Task: estimate the r2SCAN+rVV10 result for ordered Na0.5Li0.5CdAlF6 in P321, trigonal.
Answer: shear modulus 27 GPa and Young's modulus 71 GPa

Task: estimate the HSE06 hybrid DFT result for substitutional Dy on the Sc site (DySc) in N3ScW in P2_1/m, monoclinic (remark: 4f levels left out).
Answer: transition level above valence band (+1/0) 0.06 eV and transition level below conduction band (+1/0) 2.53 eV